First-principles data

- NiRh₅Zn₆ [Immm]: r²SCAN hyperbolic spectral bandwidth Δ(ħω) 0.00 eV, average interband contribution to Im(ε) in the 800–2500 nm range 17
- CeHf₃N₄ [R3̄m]: r²SCAN interband imaginary permittivity ε″ at 3 eV 2.4, interband imaginary permittivity ε″ at 5 eV 4.2
- Rb₃YSb₂O₆ [P3̄m1]: r2SCAN shifted to the HSE06 gap zero-frequency electronic refractive index 1.85, high-frequency dielectric constant 3.42, refractive index at 589 nm 1.90, double refraction at long wavelengths 0.071, refractive-index anisotropy at 589 nm 0.088, Abbe value 22
- ZnMoN₂ [P6₃/mmc]: r2SCAN + SOC (remark: The undoped crystal's own electrons and holes change the coefficient by 10 μV/K or more up to 10¹⁹ per cm³ at 600 K and up to 10¹⁹ at 900 K, and the second set's often at heavier doping and lower temperature too. Those values, of which some even have their sign reversed, hang on the gap, and on giving electrons and holes the same relaxation time. r2SCAN usually makes a gap too narrow. HSE06 gives these bands a gap of 0.98 eV) σ/τ at zero doping and T = 300 K 0.00030 ×10¹⁸ per Ω m s, σ/τ at zero doping and T = 600 K 0.081 ×10¹⁸ per Ω m s, σ/τ at zero doping and T = 900 K 0.67 ×10¹⁸ per Ω m s
- La₂CS [R3̄m]: r²SCAN average Bader charge of La 1.72 e, average Bader charge of C -2.04 e, average Bader charge of S -1.39 e
- C40 HfSn₂, (112̄1) face, outermost layer HfSn₂, subsurface HfSn₂ and HfSn₂: r²SCAN specific surface energy 1.1 J/m2
- glassy 50Al₂O₃·50B₂O₃: r2SCAN+rVV10 (remark: a learned potential made the glass) harmonic specific heat at 100 K 0.270 J/(g K), harmonic specific heat at 150 K 0.441 J/(g K), harmonic specific heat at 200 K 0.593 J/(g K), harmonic specific heat at 250 K 0.724 J/(g K), harmonic specific heat at room temperature 0.833 J/(g K), harmonic specific heat at 400 K 0.998 J/(g K)
- Ca₂LaTi₂O₇ [I4/mmm]: r2SCAN+U principal component of the electric field gradient at the calcium site -4.20 ×10²¹ V/m², η_Q(Ca) 0.00, magnitude of the Ca quadrupole coupling constant 4.14 MHz, highest-frequency Ca NQR line 0.887 MHz, principal component of the electric field gradient at the lanthanum site 1.44 ×10²¹ V/m², η_Q(La) 0.64
- AgScSeS [R3m]: r²SCAN maximum phonon wavenumber 370 cm-1, frequency of the uppermost LO branch as q → 0 370 cm-1, centroid of the phonon DOS 161 cm-1, Debye temperature Θ_D based on the mean phonon frequency ⟨ω⟩ 310 K, largest gap in the vibrational density of states (VDOS) 16 cm-1, zero-point energy 30.0 meV atom⁻¹
- Y₂MnRh₄P₃ [P4̄m2]: r²SCAN DOS(E_F) 0.47 per eV per atom
- WNiRh₆ [C2/m]: r2SCAN + SOC magnetocrystalline anisotropy constant 0.20 MJ/m³, magnetocrystalline energy 0.14 meV per magnetic atom, spin magnetisation 0.07 T
- Sn4Se3S [Pm]: r2SCAN+rVV10 (remark: without LO-TO splitting) highest Γ-point phonon frequency 253 cm-1